First-principles data

At the r²SCAN shifted to the HSE06 gap level, LuMoO$_{4}$Br (space group P-1) shows a refractive index at 589 nm for light polarized at 15° to b of 2.04, an index of refraction at 589 nm along a principal axis tilted 21° from a of 2.12 and a refractive index at 589 nm for light polarized nearly perpendicular to the ab plane of 2.16. At the r²SCAN+U shifted to the HSE06 gap level, TiTaO4 (space group I41md) shows a refractive index at 589 nm (E ⊥ c) of 2.29 and a c-axis refractive index at 589 nm of 2.53. According to r²SCAN shifted to the HSE06 gap, Na$_{3}$Li$_{2}$PuO$_{6}$ (space group C2/m) has a refractive index at 589 nm for light polarized nearly perpendicular to the ab plane of 2.07, a real part of the refractive index for E ∥ b at 589 nm of 2.13 and an index of refraction at 589 nm along a principal axis tilted 4° from a of 2.14. According to r²SCAN+rVV10 shifted to the HSE06 gap, Sn$_{2}$H$_{3}$CPO$_{3}$Cl$_{2}$ (space group P-1) has an index of refraction at 589 nm along a principal axis tilted 11° from a of 1.92, an index of refraction at 589 nm for light polarized 23° from the c-axis of 1.97 and a refractive index at 589 nm for light polarized at 16° to b of 2.06. According to r²SCAN+rVV10 shifted to the HSE06 gap, C$_{11}$H$_{9}$ClO$_{4}$ (space group P2$_{1}$) has an index of refraction at 589 nm along a principal axis tilted 19° from a of 1.66, a real part of the refractive index for E ∥ b at 589 nm of 1.86 and an index of refraction at 589 nm for light polarized 24° from the c-axis of 2.60. According to r²SCAN shifted to the HSE06 gap, CuAu2F8 (space group P21/c) has a refractive index n for 589 nm light polarised normal to (001) of 1.56, a RI at 589 nm (along a) of 1.85 and a real part of the refractive index for E ∥ b at 589 nm of 1.86. At the r²SCAN shifted to the HSE06 gap level, Sr$_{2}$Ca$_{2}$P$_{2}$O (space group I4/mmm) shows a refractive index at 589 nm (E ⊥ c) of 2.90 and a c-axis refractive index at 589 nm of 2.71. At the r²SCAN shifted to the HSE06 gap level, La$_{2}$(SO$_{4}$)$_{3}$ (space group C2/c) shows a refractive index n for 589 nm light polarised normal to (001) of 1.61, a real part of the refractive index for E ∥ b at 589 nm of 1.62 and a RI at 589 nm (along a) of 1.63. According to r²SCAN+rVV10 shifted to the HSE06 gap, Ca$_{4}$GeSe$_{5}$ (space group I4) has a refractive index at 589 nm (E ⊥ c) of 2.74 and a c-axis refractive index at 589 nm of 2.82. According to r²SCAN shifted to the HSE06 gap, BaV2O6 (space group C222) has a RI at 589 nm (along a) of 2.07, a real part of the refractive index for E ∥ b at 589 nm of 1.99 and a c-axis refractive index at 589 nm of 2.01. At the PBEsol level, NbCo$_{4}$Ti$_{5}$ (space group P4/mmm) (remark: doubtful: two programs disagree under PBEsol) shows a refractive index n (λ = 589 nm) of 3.846 and an Im(ñ) at 193 nm of 2.336. At the r²SCAN+U shifted to the HSE06 gap level, Cs5RbZnFeO5 (space group Cm) shows an index of refraction at 589 nm along a principal axis tilted 24° from a of 1.89, a real part of the refractive index for E ∥ b at 589 nm of 1.91 and an index of refraction at 589 nm for light polarized 32° from the c-axis of 1.94.